Computed values

* rhombohedral PaHgRb2Cl6 in R3: r²SCAN+rVV10 energy above hull (E_hull) 100 meV/atom, crystal binding energy relative to isolated atoms 3.74 eV per atom, ρ 3.46 g/cc, DFT+SOC formation energy -2.020 eV per atom
* Rb3HgNi2F9 in P-3m1: r²SCAN+U energy above hull (E_hull) 2 meV/atom, ρ 5.49 g/cc, DFT+SOC formation energy -2.491 eV per atom
* C16H13BrO2 in P21: r²SCAN+rVV10 energy above hull (E_hull) 206 meV/atom, crystal binding energy relative to isolated atoms 5.13 eV per atom, ρ 1.66 g/cc
* monoclinic Rb2Cs2P2O7 in C2/m: r2SCAN energy above hull (E_hull) 1 meV/atom, crystal binding energy relative to isolated atoms 4.68 eV per atom, ρ 4.11 g/cc